According to rVV10, Sn2Ti2S3Te5 (P3m1) has a unit cell volume of 331.4 Å³, a number of formula units Z of 1 and a volume per atom of 27.62 Å³.
According to DFT-r2SCAN, Ca2ScNi7P3 (I-4m2) has a cell volume V of 368.2 Å³ and a number of formula units Z of 2.
According to PET-OMat-S (machine-learned potential), Pd2CuSn (P4/mmm) has a unit cell volume of 63.15 Å³ and a number of atoms in the cell of 4.
At the vdW-DF-cx level, cubic BaTiO3 (Pm-3m) shows a cell volume V (5 atoms) of 63.61 Å³.